{"formula": "hexagonal PtV₄S₈", "sg": "P6₃/mmc, hexagonal", "xc": "r2SCAN", "ΔE_hull [meV atom⁻¹]": 104, "atomization energy per atom [eV/atom]": 4.64, "Fermi-level density of states [per eV per atom]": 0.40, "band value of the electronic specific heat coefficient [mJ/(mol K²)]": 12.3, "density [g/cc]": 5.09, "E_form (SOC) [eV/atom]": -0.950}
{"formula": "Au6ZnAl", "sg": "I4/mmm", "xc": "r2SCAN", "ΔE_hull [meV atom⁻¹]": 29, "atomization energy per atom [eV/atom]": 3.37, "Fermi-level density of states [per eV per atom]": 0.24, "band value of the electronic specific heat coefficient [mJ/(mol K²)]": 4.56, "density [g/cc]": 15.89, "E_form (SOC) [eV/atom]": -0.178}
{"formula": "rhombohedral MnSc₂SnO₆", "sg": "R3, rhombohedral", "xc": "r2SCAN+U", "molar heat capacity at constant volume at 50 K [J/(mol K)]": 20, "molar heat capacity at constant volume at 100 K [J/(mol K)]": 70, "molar heat capacity at constant volume at 200 K [J/(mol K)]": 152, "molar heat capacity at constant volume at 298 K [J/(mol K)]": 193, "molar heat capacity at constant volume at 600 K [J/(mol K)]": 233, "molar heat capacity at constant volume at 1000 K [J/(mol K)]": 243}
{"formula": "orthorhombic Hf₄V₃Mn₅", "sg": "Amm2, orthorhombic", "xc": "r2SCAN", "ΔE_hull [meV atom⁻¹]": 15, "atomization energy per atom [eV/atom]": 4.81, "Fermi-level density of states [per eV per atom]": 0.55, "band value of the electronic specific heat coefficient [mJ/(mol K²)]": 15.6, "density [g/cc]": 10.05, "E_form (SOC) [eV/atom]": -0.178}
{"formula": "rhombohedral Ni₄Au", "sg": "R3̄m, rhombohedral", "case": "under 6 GPa pressure", "xc": "PBEsol+DMFT", "γ [mJ/(mol K²)]": 115.00}
{"formula": "orthorhombic Ni₃RuGe₂", "sg": "Pmc2₁, orthorhombic", "xc": "r2SCAN", "ΔE_hull [meV atom⁻¹]": 16, "atomization energy per atom [eV/atom]": 4.91, "Fermi-level density of states [per eV per atom]": 0.39, "band value of the electronic specific heat coefficient [mJ/(mol K²)]": 5.52, "density [g/cc]": 9.52}
{"formula": "PdAg2Au", "sg": "P4/mmm", "xc": "r2SCAN", "ΔE_hull [meV atom⁻¹]": 0.0, "atomization energy per atom [eV/atom]": 3.43, "Fermi-level density of states [per eV per atom]": 0.28, "band value of the electronic specific heat coefficient [mJ/(mol K²)]": 2.60, "density [g/cc]": 12.94, "E_form (SOC) [eV/atom]": -0.116}
{"formula": "BeAl2S4", "sg": "I-42m", "xc": "r2SCAN", "S_vib(50 K) [J/(mol K)]": 7.0, "S_vib(100 K) [J/(mol K)]": 32.9, "S_vib(200 K) [J/(mol K)]": 91.7, "S_vib(298 K) [J/(mol K)]": 142.8, "S_vib(600 K) [J/(mol K)]": 251.3, "S_vib(1000 K) [J/(mol K)]": 337.4}